Calculations on rhombohedral Hg2 Se5 Zn3 (R3m, No. 160) with GGA-PBEsol yield a bulk modulus of 58 GPa.

Calculations on orthorhombic Al4 Au3 La2 Si2 (Cmmm, No. 65) with r²SCAN yield a bulk modulus of 105 GPa.

Calculations on tetragonal Al3 Ni12 Si1 (P4/mmm, No. 123) with r²SCAN yield a bulk modulus of 211 GPa.

Calculations on monoclinic Ba1 Cu1 Ir1 (C2/m, No. 12) with PET-OMat-S (machine-learned potential) yield a bulk modulus of 57 GPa.